| crystal | space group | system | theory | remark | result |
|---|---|---|---|---|---|
| trigonal Nb₃SIBr₃Cl₃ | No. 156 | - | r²SCAN+rVV10 | - | principal EFG component Vzz at the Nb site -10.8 ×10²¹ V/m²; EFG asymmetry (Nb) 0.05; magnitude of the Nb quadrupole coupling constant 83.9 MHz; highest Nb NQR frequency 14.0 MHz; principal EFG component Vzz at the S site -2.19 ×10²¹ V/m²; EFG asymmetry (S) 0.00 |
| rhombohedral IrBi₆O₁₂ | No. 148 | - | DFT-r2SCAN | - | number of 2p electrons per oxygen atom in filled states 5.0; O 2p-band center vs. VBM (occupied states) -3.07 eV |
| orthorhombic Ni₆VNb | No. 25 | - | DFT-r2SCAN | - | formation energy per atom -0.24 eV/atom |
| monoclinic Sc₆C₂Se₃S | No. 12 | - | DFT-r2SCAN | metallic, and in good metals electrons carry most of the heat | B/G 1.39; longitudinal wave speed cL 6.93 km/s; transverse acoustic velocity 4.20 km/s; average sound velocity 4.64 km/s; Debye characteristic temperature 535 K; amorphous limit of the lattice thermal conductivity 1.3 W m⁻¹ K⁻¹ |
| orthorhombic PuCrS₃ | No. 62 | - | DFT-r2SCAN | - | Pu atomic magnetic moment μ(Pu) 4.78 Bohr magnetons |
| MgPd2Te | P4/mmm | - | DFT-r2SCAN | - | Fermi-level DOS projected onto Pd 4d orbitals (per eV per Pd atom) 0.22; Fermi-level DOS projected onto Te 5s orbitals (per eV per Te atom) 0.044; Fermi-level DOS projected onto Te 5p orbitals (per eV per Te atom) 0.40 |
| pyrite-type MgO₂ | - | -4.5% (001) biaxial strain, out-of-plane dimension fixed | GAM | without LO-TO splitting | highest Γ-point phonon frequency 912 1/cm |
| monoclinic InSbSe | No. 8 | - | r²SCAN and r²SCAN+rVV10 | - | largest component of the Pockels tensor 7.00 pm/V; maximum n³r 141 pm/V; largest n³r divided by the dielectric constant along the field 16.9 pm/V |
| Na2LiPaSe4 | P2/m | - | r²SCAN+rVV10 | - | mh* at 15° from [10−1] 0.83 m₀; mh* at 13° from [101] 1.8 m₀; hole effective mass along [010] 2.1 m₀ |
| orthorhombic PdCa₂F₆ | No. 64 | at a temperature of 300 K | DFT-r2SCAN | - | cubic anharmonic force as a percentage of the harmonic force at classical thermal displacements 20; percentage share of four-phonon interactions in the scattering of heat-conducting phonons 6; 100 × κC/(κP + κC) 13 |
| ZnSn2 | Fm-3m | - | mBEEF | - | volume per atom 24.7 Å^3/atom |
| perovskite ScGdO₃ | - | under uniaxial strain of -3% in the [001] direction | MACE-MPA-0 (machine-learned potential) | - | lowest Γ-point phonon frequency excluding acoustic modes (imaginary reported as negative) 80.56 1/cm |
| orthorhombic GaBiSe₃ | No. 40 | - | HSE06 with spin–orbit coupling | - | intrinsic Seebeck coefficient at 900 K -310 μV K⁻¹ |
| orthorhombic Zn₄Ca₃Sr₃ | No. 38 | - | DFT-r2SCAN | - | mean Sr Bader volume 24.1 Å3; mean Ca Bader volume 25.6 Å3; mean Zn Bader volume 42.9 Å3 |
| monoclinic MoTiS₄ | No. 8 | atomically thin sheet, 1 layer thick | BEEF-vdW | - | computed band-gap energy 0.18 eV |
| BaSi(PO4)2 | C2/m | - | DFT-r2SCAN | - | computed band-gap energy 6.22 eV |
| orthorhombic Cr₃LaO₆ | No. 63 | temperature: 600 | Boltzmann equation in r²SCAN+U | without scattering by spins | κl,avg at T = 600 K from r²SCAN+U 9.80 W m⁻¹ K⁻¹; lattice thermal conductivity along the least conductive direction at 600 K (BTE, r2SCAN+U) 6.22 W m⁻¹ K⁻¹; lattice thermal conductivity anisotropy κ_max/κ_min at 600 K (r2SCAN+U, BTE) 2.02 |
| orthorhombic GaSeCl | No. 58 | - | HSE06+D3 | - | formation energy per atom -1.00 eV/atom |
| La3Al2Si3 | Cmcm | - | DFT-r2SCAN | - | mean La Bader volume 24.5 Å3; mean Al Bader volume 14.7 Å3; mean Si Bader volume 30.0 Å3 |
| Ag2MgSiSe4 | I-42m | - | r²SCAN+rVV10 | - | rms vibrational amplitude of silver in the c direction at 298 K 0.184 Å; square root of the mean-square displacement (MSD) of Ag along an axis normal to c at 298 K 0.219 Å; rms vibrational amplitude of magnesium in the c direction at 298 K 0.163 Å; square root of the mean-square displacement (MSD) of Mg along an axis normal to c at 298 K 0.137 Å; rms vibrational amplitude of silicon in the c direction at 298 K 0.112 Å; square root of the mean-square displacement (MSD) of Si along an axis normal to c at 298 K 0.110 Å |
| TiSi2 | Fddd | Al migration by the vacancy mechanism, C54, on Ti's site, paired with a vacancy of Ti | DFT-r2SCAN | - | migration barrier in the (0 0 1) plane 4.05 eV; Em (3D, upper bound) 4.05 eV |
| Mn4Rh2As3 | Amm2 | - | DFT-r2SCAN | - | plasma energy ħω_p 2.45 eV; vF,rms 3.09 ×10⁵ m/s; electrical resistivity times electron MFP 28.2 ×10⁻¹⁶ Ω m²; minimum unscreened plasma frequency 1.59 eV; maximum plasma frequency 3.38 eV; electrical resistivity times electron mean free path (ρ·λ) for transport along the best axis 15.8 ×10⁻¹⁶ Ω m² |
| hexagonal LaSeF | No. 194 | - | HSE06, with r²SCAN's spin-orbit correction | - | computed absorber energy bandgap (Eg) in the photodiode 2.48 eV |
| β-MoMgO₄ | No. 12 | - | DFT-r2SCAN | - | Fröhlich polaron constant α of conduction electrons 5.00; binding energy of the electron polaron 379 meV; electron polaron effective mass 17 m₀; average LO phonon energy 71 meV |